calcite-type manganous carbonate, evaluated at temperature T = 300 K
functional: r2SCAN+U
cutoff frequency for 50% of the phonon heat transport in 100 nm grains: 107 1/cm
cutoff frequency for 90% of the phonon heat transport in 100 nm grains: 220 1/cm

Cs₄CuAgAs₂ [C2/m, No. 12], evaluated at temperature T = 300 K
functional: r2SCAN+rVV10
cutoff frequency for 50% of the phonon heat transport in 100 nm grains: 28 1/cm
cutoff frequency for 90% of the phonon heat transport in 100 nm grains: 66 1/cm

CdSnSbAs [Cc], at 300 K
functional: r2SCAN+rVV10
cutoff frequency for 50% of the phonon heat transport in 100 nm grains: 41 1/cm
cutoff frequency for 90% of the phonon heat transport in 100 nm grains: 98 1/cm

Sr₆Sc₂Al₄O₁₅ [C2, No. 5], evaluated at temperature T = 300 K
functional: r²SCAN
cutoff frequency for 50% of the phonon heat transport in 100 nm grains: 58 1/cm
cutoff frequency for 90% of the phonon heat transport in 100 nm grains: 351 1/cm

CuPtGaO₄ [Imma, No. 74], evaluated at temperature T = 600 K
functional: r²SCAN
cutoff frequency for 50% of the phonon heat transport in 100 nm grains: 65 1/cm
cutoff frequency for 90% of the phonon heat transport in 100 nm grains: 335 1/cm

double perovskite Ca₂ScOsO₆, evaluated at temperature T = 600 K
functional: r²SCAN
cutoff frequency for 50% of the phonon heat transport in 100 nm grains: 83 1/cm
cutoff frequency for 90% of the phonon heat transport in 100 nm grains: 201 1/cm

ordered Sr₀.₅Ca₀.₅F₂ [I4₁/amd, No. 141], evaluated at temperature T = 600 K
functional: r²SCAN
cutoff frequency for 50% of the phonon heat transport in 100 nm grains: 81 1/cm
cutoff frequency for 90% of the phonon heat transport in 100 nm grains: 245 1/cm

fluorite cadmium difluoride [Fm3̄m, No. 225], evaluated at temperature T = 300 K
functional: r²SCAN
cutoff frequency for 50% of the phonon heat transport in 100 nm grains: 109 1/cm
cutoff frequency for 90% of the phonon heat transport in 100 nm grains: 271 1/cm